First-principles data

formula	space group	case	theory	theoretical minimum direct band gap [eV]	experiment
cubic CsH	Pm-3m, no. 221	biaxially strained by +2% in the (111) plane	HSE06	3.560	CsH (Fm-3m): band gap = 4.4 eV (at zero pressure)